At the r2SCAN+rVV10 level, La4AlSbN (Cmcm) shows a total magnetic moment per atom of 0.1 Bohr magnetons per atom.